Computed values

CuMg$_{2}$InS$_{4}$ (space group I$\bar{4}$2m, no. 121), bands: hse06, direction: fastest, kelvin: 600, field: 100, length: 50, screening: 0.0239
functional: ensemble Monte Carlo (on r²SCAN's valleys corrected by HSE06, with an input set by hand)
remark: with an input chosen by hand
electron peak velocity v$_{peak}$ at 600 K: 1.04 10⁷ cm/s
field strength at which the electron drift velocity rises to 90% of its maximum (T = 600 K): 36 kV/cm
electron peak-velocity field at 600 K: 52 kV/cm
drop in electron drift velocity from its peak to its value at twice the peak field at 600 K: 24 %
electron v$_{d}$ at 100 kV/cm, 600 K: 0.81 10⁷ cm/s
average carrier energy for electrons at 600 K under a 100 kV/cm applied field: 0.506 eV